Calculated properties

Compound, Space group, Theory, Remark, Calculated direct gap Eg^dir [eV]
ErCsGeSe3, P21/m, hybrid DFT (HSE06), 4f levels left out, 1.61